Mo2CuB2 in Immm by r2SCAN+SOC => conventional cell volume 104.6 Å³, number of formula units Z 2, volume per atom 10.46 Å³
Ca2IrZn in Amm2 by r2SCAN => conventional cell volume 190.4 Å³, number of atoms in the cell 8